With PBE+D4, we obtain for magnesite (MgCO3) (biaxial ε_∥ = -1%, (0001) plane) a hole mass (harmonic mean over directions) of 3.187 m_e, an energy relative to the unstrained cell of 1.622 meV/atom and a mean in-plane stress, positive in tension of -2.794 GPa. With PBE, we obtain for rock-salt SrSe a hole mass (harmonic mean over directions) of 0.431 m_e.